DFT results

r2SCAN meta-GGA gives HfB2O5 [Pmn2_1] a net magnetic moment of 0.00 μB/atom.